Simulation summary

compound, symmetry, case, theory, remark, total energy with respect to the R3m configuration with 40% unlike-atom pairs [meV per atom]
MgHg₂ZnTe₄, R3m, R3m order with 10% unlike pairs, mBEEF, doubtful: it includes the strain energy of another functional's geometry, -2.821